NbCo3B2 (space group P6_422, No. 181), spin polarisation off by PBE => enthalpy of formation -0.48 eV per atom
GaAlBAs3 (space group P3m1, No. 156), under biaxial strain of +1% in the (11-20) plane by r2SCAN => theoretical energy gap 0.42 eV